Computed values

compound; symmetry; theory; ε(0)
Ga2 Ge1 O21 Ti8; Imm2, No. 44; B3LYP; 21.6
Ag2 S2 Se2 Si1 Zn1; Pc, No. 7; DFT-r2SCAN; 9.1
Cs4NaLu3Ta2O12; P21212; r²SCANh; 17.5
Hg1 Te4 Zn3; Pmn21, No. 31; r²SCAN and r²SCAN+rVV10; 11.9
Cs2 Pd1 S2; Immm, No. 71; r²SCAN+D3(BJ)-ATM; 9.0
Ca2TaMoO6; P21/c; r²SCAN+U, with HSE06's ε∞; 19.3
AgMnO2; C2/m; r²SCAN+U and HSE06; 9.9
Ag1 O8 P2 W1; C2/m, No. 12; r²SCAN+U and HSE06; 8.8